Calculated properties

Q: What does DFT-r2SCAN give for Ba2Pt3CuZn4 (P-4m2)?
A: The mean Ba Bader volume is 24.4 Å^3, the mean Pt Bader volume is 26.8 Å^3, the mean Cu Bader volume is 17.2 Å^3 and the mean Zn Bader volume is 15.0 Å^3.

Task: estimate the DFT-PBEsol result for Ta3InB (Pm-3m) (fixed Zr3InB cell).
Answer: density of states N(E) averaged over approximately EF ± 0.2 eV 1.292 states/eV per atom, Drude plasma energy ħω_p averaged over directions 3.229 eV and mean ρ0 × λ over crystal directions 11.09 10⁻¹⁶ Ω m²

Task: estimate the DFT-r2SCAN result for CaSc5Zn6 (Immm).
Answer: imaginary part of the interband dielectric function at 3 eV 11 and imaginary part of the interband dielectric function at 5 eV 5.8

Q: What does r2SCAN+rVV10 give for the WC(10-10) (P-6m2)/InGaSb2(001) (P-4m2) [zincblende (100)] interface (remark: this method failed a lab check: work of separation)?
A: The work of separation per unit area is 1.72 J/m2.

Task: estimate the DFT-r2SCAN result for Na3Cr3TiS8 (R-3m).
Answer: first-neighbor distance r(Cr–S) 2.42 Å, first-neighbor distance r(Ti–S) 2.45 Å and first-neighbor distance r(Na–S) 2.83 Å

Q: What does r2SCAN+U give for libethenite-type cobalt hydroxide phosphate?
A: The single-crystal elastic constant C11 is 103 GPa, the single-crystal elastic constant C12 is 64.8 GPa, the single-crystal elastic constant C13 is 70.0 GPa, the single-crystal elastic constant C22 is 197 GPa, the single-crystal elastic constant C23 is 77.3 GPa and the single-crystal elastic constant C33 is 173 GPa.

Task: estimate the r2SCAN+rVV10 result for CoAuTe4 (C2/m).
Answer: intensity reflection coefficient at 450 nm 57 %, intensity reflection coefficient at 550 nm 63 %, intensity reflection coefficient at 633 nm 65 % and intensity reflection coefficient at 650 nm 65 %

Q: What does DFT-r2SCAN give for CaCuF6 (R-3) (+1.6% biaxial strain in the (0001) plane, other dimensions held)?
A: The spin polarization near the Fermi level is 100 %, the largest local spin magnetic moment μ_spin is 0.656 μB, the strain energy Es is 1.126 meV per atom and the average in-plane stress (σxx + σyy)/2 (tensile > 0) is 0.677 GPa.